Compound & Symmetry & System & Method & Remark & Result \\
\hline
MnP-type PtSi(210) with a Ru(0001) overlayer & - & - & r2SCAN+rVV10 & this method failed its lab check & interfacial work of separation 3.47 J/m2; min(W$_{sep}$, 2γ_metal) 3.47 J/m2; contact angle 86 ° \\
TiRh5 & Cmmm & at 5 GPa & PET-MAD-S 1.6 (machine-learned potential) & without LO-TO splitting & highest Γ-point phonon frequency 256 1/cm \\
Ba$_3$O$_9$PaTi$_2$ & P$\bar{3}$m1 & - & hybrid DFT (HSE06) & - & largest absolute integrated magnetization in any Ti atomic sphere 0.52 μ_B \\
Mg$_3$S$_2$Se$_4$Zn$_3$ & Cm & - & DFT (PBEsol) & - & softest optical mode frequency at q = 0 (negative if unstable) 49.77 1/cm \\
In$_3$P$_5$Sc$_2$ & R$\bar{3}$m & - & vdW-DF3-opt1 & - & average DOS within approximately ±0.2 eV of the Fermi level 0.231 states/eV per atom \\
CaK$_2$Mg$_5$O$_{30}$Sb$_6$Sn$_4$ & P3 & - & r2SCAN+rVV10 & - & mass per unit volume 5.37 g/cm³; signed distance to the hull of all other phases (positive above) 41 meV atom⁻¹; E$_{coh}$ 4.79 eV/atom \\
SrMn3(PO4)3 & Imma & - & r2SCAN+U and PBEsol+U & - & highest infrared-active longitudinal optical mode frequency 1164 1/cm \\
Mg$_2$O$_7$V$_2$ & P$\bar{1}$ & - & DFT (r2SCAN) & - & α$_V$/3 at 100 K 5.4 ppm/°C; α$_V$/3 at 200 K 10.3 ppm/°C; α$_V$/3 at 300 K 12.4 ppm/°C; α$_V$/3 at 400 K 13.4 ppm/°C; α$_V$/3 at 500 K 13.9 ppm/°C; α$_V$/3 at 700 K 14.4 ppm/°C \\